Simulation summary

cubic Cs2TeI6 (Fm-3m), (001) in-plane biaxial strain of +2.4% by PBEsol -> volume 44.3 Å³/atom
rhombohedral LaMgCu2 (R-3m) by r2SCAN -> enthalpy of formation -0.15 eV per atom
CuAu-ordered GaAlN2 by PBE -> volume 11.2 Å³/atom
hexagonal CsVF6 (P63mc) by r²SCAN+rVV10 -> enthalpy of formation -3.11 eV per atom